compound; space group; theory; disagreement between the RPA's formation energy and the functional's [eV per atom]
Y3HfN4; Cmmm; derived from r²SCAN and from the RPA on formation and cohesion (on r²SCAN's orbitals); 0.07